{"compound": "LaY2N3", "space_group": "C2/m", "method": "r2SCAN shifted to the HSE06 gap", "calculated excess of the optical onset over the energy gap [eV]": 0.13, "direct optical absorption onset E_onset at 10 μm⁻¹ [eV]": 1.38, "α at 589 nm (direct transitions only) [per μm]": 18, "photovoltaic efficiency limit of a 0.5 μm film from direct optical transitions [%]": 28.5}
{"compound": "F₆MgRuTl", "space_group": "Cm, #8", "method": "r2SCAN shifted to the HSE06 gap", "calculated excess of the optical onset over the energy gap [eV]": 0.01, "direct optical absorption onset E_onset at 10 μm⁻¹ [eV]": 2.95, "α at 589 nm (direct transitions only) [per μm]": 0.00, "photovoltaic efficiency limit of a 0.5 μm film from direct optical transitions [%]": 5.1}
{"compound": "K2NaVS4", "space_group": "Pmn21", "method": "r2SCAN+rVV10 shifted to the HSE06 gap", "calculated excess of the optical onset over the energy gap [eV]": 0.18, "direct optical absorption onset E_onset at 10 μm⁻¹ [eV]": 2.75, "α at 589 nm (direct transitions only) [per μm]": 0.00, "photovoltaic efficiency limit of a 0.5 μm film from direct optical transitions [%]": 10.4}
{"compound": "Ag₂Rb₂SSe", "space_group": "Amm2, #38", "method": "r2SCAN+rVV10 shifted to the HSE06 gap", "calculated excess of the optical onset over the energy gap [eV]": 0.19, "direct optical absorption onset E_onset at 10 μm⁻¹ [eV]": 3.07, "α at 589 nm (direct transitions only) [per μm]": 0.00, "photovoltaic efficiency limit of a 0.5 μm film from direct optical transitions [%]": 6.6}